Calculated properties

formula & symmetry & functional & remark & result \\
\hline
cubic TcSeS & F-43m & r²SCAN & - & ΔE$_{hull}$ 0.0 meV per atom; E$_{coh}$ per atom 4.59 eV/atom; crystallographic density D$_{x}$ 6.10 g/cm³ \\
trigonal PuCaNaBr$_{6}$ & P-31c & r2SCAN+rVV10 & - & ΔE$_{hull}$ 21 meV per atom; E$_{coh}$ per atom 3.78 eV/atom; crystallographic density D$_{x}$ 4.44 g/cm³; spin-orbit-corrected formation energy per atom -1.991 eV/atom \\
beta-vanadyl phosphate & - & r²SCAN & - & ΔE$_{hull}$ 0.0 meV per atom; E$_{coh}$ per atom 5.61 eV/atom; crystallographic density D$_{x}$ 3.23 g/cm³ \\
monoclinic RhTl$_{2}$Li$_{3}$O$_{6}$ & C2/m & r²SCAN & - & ΔE$_{hull}$ 13 meV per atom; E$_{coh}$ per atom 3.95 eV/atom; crystallographic density D$_{x}$ 7.67 g/cm³; spin-orbit-corrected formation energy per atom -1.316 eV/atom \\
tetragonal WNb$_{2}$O$_{6}$ & P4$_{2}$/mnm & r2SCAN+U & - & ΔE$_{hull}$ 82 meV per atom; crystallographic density D$_{x}$ 7.23 g/cm³ \\
CaNi2O4 & P2/c & r2SCAN+U & - & ΔE$_{hull}$ 7 meV per atom; crystallographic density D$_{x}$ 4.70 g/cm³ \\
orthorhombic Ru$_{3}$Ba$_{5}$O$_{12}$ & Pnma & r²SCAN & - & ΔE$_{hull}$ 0.0 meV per atom; E$_{coh}$ per atom 5.38 eV/atom; crystallographic density D$_{x}$ 6.18 g/cm³ \\
monoclinic WInO$_{4}$Cl & C2/m & r²SCAN & - & ΔE$_{hull}$ 13 meV per atom; E$_{coh}$ per atom 5.31 eV/atom; crystallographic density D$_{x}$ 4.89 g/cm³; spin-orbit-corrected formation energy per atom -2.012 eV/atom \\
CsPrS2 & R-3m & r2SCAN+rVV10 & 4f levels left out & ΔE$_{hull}$ 0.0 meV per atom; crystallographic density D$_{x}$ 4.46 g/cm³ \\
monoclinic UYNa$_{2}$Te$_{4}$ & P2/m & r2SCAN+rVV10 & - & ΔE$_{hull}$ 4 meV per atom; E$_{coh}$ per atom 4.19 eV/atom; crystallographic density D$_{x}$ 5.72 g/cm³ \\
LiTlO2 & I41/amd & r²SCAN & - & ΔE$_{hull}$ 41 meV per atom; E$_{coh}$ per atom 3.57 eV/atom; crystallographic density D$_{x}$ 8.46 g/cm³; spin-orbit-corrected formation energy per atom -1.214 eV/atom \\
ScIn3F6 & Fmmm & r²SCAN & - & ΔE$_{hull}$ 133 meV per atom; E$_{coh}$ per atom 4.34 eV/atom; crystallographic density D$_{x}$ 4.40 g/cm³ \\
monoclinic HoBr$_{2}$Cl & C2/m & r2SCAN+rVV10 & 4f levels left out & ΔE$_{hull}$ 7 meV per atom; crystallographic density D$_{x}$ 4.56 g/cm³ \\
EuGa2As2O7 & R32 & r²SCAN & - & ΔE$_{hull}$ 48 meV per atom; E$_{coh}$ per atom 4.77 eV/atom; crystallographic density D$_{x}$ 4.76 g/cm³ \\
Gd3Si2O8Br & Ima2 & r²SCAN & - & ΔE$_{hull}$ 0.0 meV per atom; E$_{coh}$ per atom 6.63 eV/atom; crystallographic density D$_{x}$ 6.16 g/cm³ \\
trigonal VCeKCl$_{6}$ & P-31c & r2SCAN+U+rVV10 & - & ΔE$_{hull}$ 61 meV per atom; crystallographic density D$_{x}$ 2.78 g/cm³ \\